Calculated properties

- B:H glass (39 at.% H, 1.910 g/cm3): r²SCAN+rVV10 (remark: a learned potential made the glass) Young's modulus 189 GPa, mean coordination 6.25, mean bond length 1.762 Å, formation energy 0.0864 eV/atom, pressure 16 GPa